Computed values

When orthorhombic In2LuS4 (space group Imma) is calculated with r²SCAN+rVV10, the unit cell volume (Z = 4) is 676.5 Å³.
We ran r²SCAN+rVV10 on rhombohedral PbBaS2 (space group R-3m) and found that its unit cell volume (hexagonal axes, Z = 3) is 352.6 Å³ and its volume per atom is 29.38 Å³.